Computed values

[DFT (r2SCAN)] Rh₆Al₅Ga₃ (space group Pm): conventional cell volume (14 atoms) = 205.3 Å³
[DFT (r2SCAN)] NaTa₂C₂F (space group P4/nmm): conventional cell volume = 139.2 Å³, number of formula units Z = 2
[DFT-LDA] Mg₂Sc₆O (space group Fm3̄m): conventional cell volume = 699.9 Å³, number of atoms in the cell = 36
[DFT (PBE)] GaSb (space group P4/nmm): conventional cell volume = 104.1 Å³, number of formula units Z = 2, volume per atom = 26.03 Å³